First-principles data

With DFT (r2SCAN), we obtain for RhPd$_{3}$Na$_{4}$O$_{8}$ (C2/m) a Pd 4d electron count per atom (filled states) of 8.3, a centroid of the occupied Pd 4d PDOS (E$_{F}$ = 0) of -3.08 eV, a Rh 4d electron count per atom (filled states) of 7.0, a centroid of the occupied Rh 4d PDOS (E$_{F}$ = 0) of -3.33 eV, an O 2p electron count per atom (filled states) of 5.0 and a centroid of the occupied O 2p PDOS (E$_{F}$ = 0) of -3.81 eV.

With DFT (r2SCAN), we obtain for Au2HfAl (Fm-3m) a DOS(E$_{F}$) (with SOC) of 0.27 per eV per atom.

Calculations on CrBa$_{2}$N$_{3}$ (P$\bar{1}$) with DFT (r2SCAN) yield an average Bader volume per Ba atom of 24.6 Å³, an average Bader volume per Cr atom of 8.4 Å³ and an average Bader volume per N atom of 16.7 Å³.

Calculations on B3 zinc oxide with DFT (r2SCAN) (remark: doubtful: two programs disagree under PBEsol) yield a direction-averaged lattice contribution to the thermal conductivity at 300 K with every element isotopically pure of 60.84 W/m-K.

Calculations on Y$_{3}$MgN (R$\bar{3}$c) with SevenNet-l3i5 (machine-learned potential) (remark: doubtful) yield a Voigt–Reuss–Hill shear modulus of 35.25 GPa, a Young's modulus (Voigt–Reuss–Hill average) of 91.39 GPa, a C11 of 120.9 GPa, a C12 of 50.91 GPa, a C13 of 52.78 GPa and a C33 of 118.7 GPa.

With DFT (r2SCAN), we obtain for Al$_{2}$ZnMn (I$\bar{4}$m2) a rigidity modulus of 76.2 GPa, a modulus of elasticity of 181 GPa, a Poisson's ratio σ of 0.19, a mass per unit volume of 5.16 g/cm³, a B of 96.8 GPa and a universal elastic anisotropy index of 0.34.

With PBEsol, with HSE06's band energies, we obtain for BiTbSe$_{3}$ (R3m) a μ(m*$_{DOS}$/m$_{0}$)^(3/2) for electrons of 24 cm² V⁻¹ s⁻¹ and a μ$_{e}$ along c of 41 cm² V⁻¹ s⁻¹.

Calculations on the (110) surface of Ca2ZnGe2O7 (P-421m) (ending in Ca over 2 O, from the bulk band edges) with DFT (r2SCAN) yield a surface electron affinity (EA) of 3.00 eV.

Calculations on Ba2PdH6 (Cmce) with DFT (r2SCAN) yield a m$_{h}$* along c of 0.47 m0, a m*$_{h}$,b of 0.48 m0 and a m$_{h}$* (∥ a) of 44 m0.

Calculations on Al$_{2}$GaAg$_{2}$ (R$\bar{3}$m) with DFT (r2SCAN) yield a heat of formation of 0.01 eV per atom.

Calculations on I$_{\mathrm{Se}}$ in Al$_{2}$GeSe (I$\bar{4}$2d) (substituted fraction x = 1/10) with DFT-PBEsol yield a ΔE$_{sub}$ of 1.78 eV.

With DFT (r2SCAN), we obtain for Sn$_{3}$RhNb$_{12}$ (Pmmm) a Nb 4d electron count per atom (filled states) of 4.3, a centroid of the occupied Nb 4d PDOS (E$_{F}$ = 0) of -1.99 eV, a Rh 4d electron count per atom (filled states) of 8.1, a centroid of the occupied Rh 4d PDOS (E$_{F}$ = 0) of -3.20 eV, a Sn 5s electron count per atom (filled states) of 1.2 and a centroid of the occupied Sn 5s PDOS (E$_{F}$ = 0) of -8.50 eV.

Calculations on Ti$_{3}$CuSr$_{4}$O$_{12}$ (Im$\bar{3}$m) with DFT (r2SCAN) yield a V$_{zz}$ at the Sr nucleus of -0.77 ×10²¹ V/m², a η of the EFG at Sr of 0.00, an abs(C$_{Q}$) for Sr of 5.70 MHz, a Sr NQR frequency ν$_{NQR}$ (highest line) of 0.950 MHz, a V$_{zz}$ at the Cu nucleus of 0.00 ×10²¹ V/m² and a V$_{zz}$ at the Ti nucleus of 2.46 ×10²¹ V/m².

Calculations on Ga$_{3}$AlN$_{2}$As$_{2}$ (P3m1) (at 4 GPa) with DFT (r2SCAN) yield a mean atomic volume of 15.8 Å^3/atom.

Calculations on GaInPt (Pnma) with DFT (r2SCAN) yield a bare intraband plasma frequency ħω_p of 7.50 eV, a minimum Drude plasma frequency over polarization directions of 7.36 eV, a lowest bulk plasmon energy of 13.88 eV, a plasmonic FOM (−Re ε/Im ε) at 633 nm of 2.0, a solar absorptance of an opaque sample of 25 % and a fraction of daylight transmitted by a 10-nm-thick film of 49 %.

With optB88-vdW, we obtain for Ti4Ni3Cu (Pmmm) a density of states within about 0.2 eV of the Fermi energy of 1.410 states/eV per atom.

With SOGGA11, we obtain for Ti$_{2}$Zr$_{2}$Ge$_{3}$ (C2/m) a density of states within about 0.2 eV of the Fermi energy of 0.648 states/eV per atom.

Calculations on Ag$_{2}$Pd (P$\bar{3}$m1) with DFT (r2SCAN) yield a mass per unit volume of 10.91 g/cm³, an energy relative to competing phases of 17 meV atom⁻¹, a cohesive energy per atom of 3.34 eV per atom and a Fermi-level density of states of 0.35 per eV per atom.

With DFT (r2SCAN), we obtain for a dilute Bi dopant in AgCu$_{7}$ (Fm$\bar{3}$m) (remark: it replaces Cu) an E$_{sol}$ at the solubility limit of 1.14 eV and a solute misfit volume of 15.8 Å³ per solute atom.

Calculations on barium hexafluoroiridate(IV) (R$\bar{3}$m) (-3% axial strain in the [11$\bar{2}$0] direction) with DFT (r2SCAN) (remark: doubtful) yield an elastic strain energy of 2.654 meV atom⁻¹.

Calculations on Al$_{4}$RuLaSi$_{2}$ (P4/mmm) with DFT (r2SCAN) yield a bulk elastic modulus of 104 GPa.

Calculations on Sn$_{12}$YCa$_{3}$ (P4/mmm) with DFT (r2SCAN) yield a shortest Sn–Sn distance of 3.32 Å, an Y–Sn nearest-neighbor distance of 3.32 Å and a Ca–Sn nearest-neighbor distance of 3.33 Å.

With r²SCAN+rVV10, we obtain for C$_{10}$H$_{20}$Br$_{2}$GeS$_{4}$ (P2/c) a hole effective mass at 21° from the a* axis of 1.1 m0, a m*$_{h}$,b of 3.0 m0 and an effective hole mass 3° away from the [10$\bar{1}$] direction of 4.3 m0.

With r²SCAN + spin-orbit coupling, we obtain for RbPaV2O8 (P-3m1) a valence-band spin splitting of 0.00 meV, a valence-band spin-splitting coefficient α of 0.00 eV Å, a SOC-induced conduction-band spin splitting of 0.00 meV and a linear spin-splitting coefficient of the conduction band of 0.00 eV Å.

Calculations on a random alloy of Ta0.5Fe1.5B (I4/mcm) with DFT (r2SCAN) yield a mean atomic volume of 10.4 Å^3/atom.

Calculations on La on Ba's site in BaTiO3 (Amm2) with hybrid DFT (HSE06) (remark: further charges may be stable; By its imaginary polar vibration the perfect crystal would distort at 0 K, and these numbers are for the undistorted form) yield a ZPL (h⁺ capture at q = 0) of 3.54 eV, a reorganization energy for hole capture by the q = 0 defect of 0.95 eV, a mean energy of the phonons coupled to hole capture by a centre of charge 0 of 78 meV, a lower limit of the Huang-Rhys parameter for hole capture at q = 0 of 12.3, a classical hole capture barrier from the configuration coordinate diagram (initial charge 0) of 1.76 eV and an emission maximum assuming radiative hole capture by a center of charge 0 of 2.59 eV.

Calculations on amorphous La40Hf33Al27 oxide with r²SCAN+rVV10 (remark: a learned potential made the glass) yield a mass density ρ$_{m}$ of 6.657 g/cm³, a modulus of elasticity of 115.313 GPa, a mean coordination of the cations of 6.095, a mean bond length of 2.234 Å and a ΔE$_{form}$ of -3.633 eV per atom.

With r²SCAN+rVV10, we obtain for Ni$_{3}$Sb$_{2}$Te$_{2}$ (Cm) a mass per unit volume of 8.21 g/cm³, an energy relative to competing phases of 57 meV atom⁻¹, a cohesive energy per atom of 3.84 eV per atom and a Fermi-level density of states of 0.47 per eV per atom.

Calculations on Sn$_{4}$PdCo (P4/mmm) with DFT (r2SCAN) yield a bulk elastic modulus of 88 GPa.

With r²SCAN + spin-orbit coupling, we obtain for electrons as charge carriers in HgCu$_{2}$GeTe$_{3}$S (Cm) (remark: The undoped crystal's own electrons and holes change the coefficient by 10 μV/K or more up to 10¹⁹ per cm³ at 300 K, up to 10¹⁹ at 600 K and up to 10²⁰ at 900 K, and the second set's often at heavier doping and lower temperature too. Those values, of which some even have their sign reversed, hang on the overlap, and on giving electrons and holes the same relaxation time. r2SCAN can close a real gap. HSE06 gives these bands a gap of 0.27 eV) a highest power factor normalised by the relaxation time at 300 K of 2.7 ×10¹⁰ W/(m K² s), a highest power factor normalised by the relaxation time at 600 K of 9.6 ×10¹⁰ W/(m K² s) and a highest power factor normalised by the relaxation time at 900 K of 18 ×10¹⁰ W/(m K² s).

Calculations on electrons as charge carriers in orthorhombic tin monosulfide (Pnma) with r²SCAN + spin-orbit coupling (remark: The undoped crystal's own electrons and holes change the coefficient by 10 μV/K or more up to 10¹⁸ per cm³ at 900 K, and the second set's often at heavier doping and lower temperature too. Those values hang on the gap, and on giving electrons and holes the same relaxation time. r2SCAN usually makes a gap too narrow. HSE06 gives these bands a gap of 1.17 eV) yield a Seebeck coefficient S at T = 600 K and doping concentration 1e+18 cm⁻³ of -500 μV K⁻¹, a Seebeck coefficient S at T = 600 K and doping concentration 1e+19 cm⁻³ of -307 μV K⁻¹, a Seebeck coefficient S at T = 600 K and doping concentration 1e+20 cm⁻³ of -157 μV K⁻¹ and a Seebeck coefficient S at T = 600 K and doping concentration 1e+21 cm⁻³ of -78 μV K⁻¹.

With r²SCAN + spin-orbit coupling, we obtain for p-type conduction in C$_{5}$H$_{12}$CuIN$_{2}$S (P$\bar{1}$) (remark: The holes are so heavy that they may hop rather than move in bands, which the calculation assumes) a Seebeck coefficient S at T = 900 K and doping concentration 1e+18 cm⁻³ of 780 μV K⁻¹, a Seebeck coefficient S at T = 900 K and doping concentration 1e+19 cm⁻³ of 582 μV K⁻¹, a Seebeck coefficient S at T = 900 K and doping concentration 1e+20 cm⁻³ of 383 μV K⁻¹ and a Seebeck coefficient S at T = 900 K and doping concentration 1e+21 cm⁻³ of 180 μV K⁻¹.